First-principles data

compound	symmetry	theory	remark	result
TaPt	P4/nmm	EAM (force field)	doubtful: it relaxed to a cell whose proportions differ from the given one's by over 8%	volume of the unit cell 68.68 Å³; number of formula units Z 2
Al4Se3STe2	C2	r²SCAN+SOC	-	unit cell volume 520.0 Å³; number of formula units Z 2